Simulation summary

When a film of AlGaN$_2$(010) [Pmc2$_1$] on TaN(100) [Fm$\bar{3}$m] is calculated with r²SCAN+rVV10 (remark: this method missed its lab check), the static permittivity of the film's bulk crystal along the normal is 8.62 and the electronic permittivity of the film's bulk crystal along the normal is 4.74.
We ran MS-B86bl on Zn$_2$PtNiSr$_4$N$_2$ (I4/mmm, tetragonal) and found that its volume is 22.5 Å³/atom.
When BaGeN$_2$ (I$\bar{4}$2d, tetragonal) is calculated with r²SCAN shifted to the HSE06 gap, the refractive index at long wavelengths is 2.34, the electronic permittivity is 5.45, the refractive index at 589 nm is 2.42, the birefringence at long wavelengths is 0.113, the birefringence at 589 nm is 0.124 and the Abbe number is 21.
We ran r²SCAN with HSE06 band edges on S vacancy in Lu5GaS9 (P-1) (site 2i at 0.09 0.98 0.81) (remark: further charges may be stable) and found that its transition level above valence band (+2/+1) is 1.77 eV, its transition level below conduction band (+2/+1) is 0.98 eV, its transition level above valence band (+1/0) is 2.46 eV and its transition level below conduction band (+1/0) is 0.30 eV.
We ran HSE06 on RuGdSr$_2$O$_6$ (I4/m, tetragonal) and found that its calculated least direct gap is 2.59 eV.
We ran r²SCAN+rVV10 on VWSe4 (P-6m2) and found that its site moments (V) is 1.03 μB.
We ran HSE06 on zinc replacing arsenic in NiPt$_5$As (Pmmm, orthorhombic) (1 in 4) and found that its density of states within about 0.4 eV of the Fermi level is 0.444 states/eV per atom, its net spin moment of the cell is 0.000 μB and its largest spin moment on one atom is 1.617 μB.
We ran r²SCAN on Ga$_3$Zn$_3$Sc$_2$ (Pmmm, orthorhombic) and found that its mean Bader basin volume (Sc) is 11.2 Å³, its mean Bader basin volume (Zn) is 17.0 Å³ and its mean Bader basin volume (Ga) is 19.5 Å³.
We ran r²SCAN+rVV10 on P-4m2 InGaAs2(112) [zincblende (110)] on I4mm BaSrTi2O6(100) [perovskite (110)] and found that its work of separation is 1.02 J/m², its shortest distance across is 1.95 Å and its interface dipole is 1.03 eV.
When interstitial chlorine in amorphous Si$_{42.86}$N$_{57.14}$ (at.%) (mean over sites) is calculated with HSE06 (remark: this method missed its lab check in oxides; a learned potential made the glass; only 2 of 6 sites gave a value), the vertical level above valence band (charge +1 to 0) is 3.57 eV and the vertical level below conduction band (charge +1 to 0) is 0.56 eV.
When rock-salt yttrium monotelluride is calculated with r²SCAN, from the optical spectrum, the plasma energy of the free electrons is 5.82 eV.
When NiYO$_2$ (P4/mmm, tetragonal) (on the lattice of LaNiO2) is calculated with mBEEF, the density of states within about 0.2 eV of the Fermi level is 0.121 states/eV per atom and the spin polarisation near the Fermi level is 49.26 %.
We ran r²SCAN+rVV10 on Sr$_3$SeS$_2$ (P$\bar{3}$m1, trigonal) (at 600 K) and found that its lattice thermal conductivity (a) is 3.7 W/(m K), its lattice thermal conductivity (b) is 3.7 W/(m K) and its lattice thermal conductivity (c) is 3.6 W/(m K).
When amorphous Si$_{62}$N$_{38}$ (at.%, 2.305 g/cm3) is calculated with r²SCAN+rVV10 (remark: a learned potential made the glass), the Cahill-Pohl minimum thermal conductivity at 300 K is 1.2 W/(m K), the Cahill-Pohl minimum thermal conductivity at high temperature is 1.6 W/(m K), the longitudinal speed of sound is 8.29 km/s and the transverse speed of sound is 5.03 km/s.
We ran PBEsol on CaCdSe2 (R-3m) and found that its formation energy is -1.23 eV/atom.
When hole-type charge carriers in ThGeS (I4/mmm, tetragonal) is calculated with r²SCAN with spin–orbit coupling (remark: The undoped crystal's own electrons and holes change the coefficient by 10 μV/K or more up to 10²¹ per cm³ at 300 K, up to 10²¹ at 600 K and up to 10²¹ at 900 K, and the second set's often at heavier doping and lower temperature too. Those values hang on the overlap, and on giving electrons and holes the same relaxation time. r2SCAN can close a real gap. HSE06 gives these bands no gap), the Seebeck coefficient at 900 K (doping 1e+20 per cm³) is 50 μV/K.
We ran r²SCAN on RaLiPO$_4$ (P31c, trigonal) and found that its volume is 14.7 Å³/atom.
We ran PBEsol on CdK$_2$Br$_2$Cl$_2$ (C2/m, monoclinic) (remark: without LO-TO splitting) and found that its highest zone-center phonon frequency is 231 cm-1.
We ran r²SCAN on RaAgF4 (I4/mcm) and found that its electron density of states mass is 14 m_e, its effective density of conduction states at 300 K is 1.3e+21 per cm³, its distance to the next conduction band of its spin is 0.00 eV, its hole mass is 16 m_e, its hole density of states mass is 15 m_e and its effective density of valence states at 300 K is 1.5e+21 per cm³.
When Ta5W4Rh (P4/mmm) is calculated with r²SCAN, the elastic constant (C11) is 387 GPa, the elastic constant (C12) is 213 GPa, the elastic constant (C13) is 178 GPa, the elastic constant (C33) is 408 GPa, the elastic constant (C44) is 66.9 GPa and the elastic constant (C66) is 75.8 GPa.
When NiPd$_2$RuSi$_4$ (Pm, monoclinic) is calculated with r²SCAN+rVV10 (remark: doubtful: it includes the strain energy of another functional's geometry), the formation energy is -0.55 eV/atom.
We ran r²SCAN on CuPtSr$_2$P$_2$ (P$\bar{6}$m2, hexagonal) and found that its wavelength (dip in reflectance) is 460 nm and its reflectance (dip in reflectance) is 29 %.
We ran r²SCAN+rVV10 on P-3m1 Ba3MgNb2O9(01-11) on P63/mmc WSe2(0001), fit 2 and found that its work of separation is 0.524 J/m², its shortest distance across is 3.00 Å and its interface dipole is 0.378 eV.
We ran r²SCAN on CuInBi (F-43m) and found that its states at the Fermi level is 0.43 per eV per atom.
We ran r²SCAN on MgScRhO4 (Imma) (at 600 K) and found that its frequency below which heat is carried (50%) is 78 cm-1 and its frequency below which heat is carried (90%) is 190 cm-1.
We ran r²SCAN shifted to the HSE06 gap on Sr$_2$TiO$_9$As$_2$ (Cc, monoclinic) and found that its onset of direct absorption at 1 per μm is 4.82 eV, its calculated onset above band gap is 0.02 eV, its onset of direct absorption at 10 per μm is 5.20 eV, its direct absorption at 589 nm is 0.00 per μm and its efficiency of an ideal solar cell 0.5 μm thick by direct absorption is 0.0 %.
When Co$_2$Fe$_3$TiP$_6$O$_{24}$ (R3, rhombohedral) is calculated with r²SCAN+U shifted to the HSE06 gap, the calculated onset above band gap is 0.02 eV, the onset of direct absorption at 10 per μm is 1.58 eV, the direct absorption at 589 nm is 9.2 per μm and the efficiency of an ideal solar cell 0.5 μm thick by direct absorption is 31.7 %.
We ran r²SCAN on Pt$_4$Ni$_3$V (I4/mmm, tetragonal) and found that its log moment slope with log volume is 5.02 and its hydrostatic bulk modulus is 226 GPa.
We ran r²SCAN on Mo$_4$V$_5$Nb (P4/mmm, tetragonal) and found that its electrons per atom (filled shells, Nb 4d) is 4.4, its band centre from the Fermi level (filled shells, Nb 4d) is -1.84 eV, its electrons per atom (filled shells, V 3d) is 3.9, its band centre from the Fermi level (filled shells, V 3d) is -1.53 eV, its electrons per atom (filled shells, Mo 4d) is 5.4 and its band centre from the Fermi level (filled shells, Mo 4d) is -2.12 eV.
When FeSc24Se23S24 (P1) is calculated with r²SCAN, the volume is 21.2 Å³/atom.
We ran HSE06 on LiHgAsCl6 (C2) and found that its calculated band gap is 3.35 eV.
We ran HSE06 on a complex of oxygen replacing sulfur and a sulfur vacancy in 2H-molybdenum disulfide and found that its transition level above valence band (0/-1) is 0.78 eV and its transition level below conduction band (0/-1) is 0.65 eV.